DFT results

- Au8AlGe2 (Immm, No. 71): r²SCAN Au 5d partial density of states at the Fermi level per eV per Au atom 0.091, Al 3p partial density of states at the Fermi level per eV per Al atom 0.35, Ge 4s partial density of states at the Fermi level per eV per Ge atom 0.12, Ge 4p partial density of states at the Fermi level per eV per Ge atom 0.37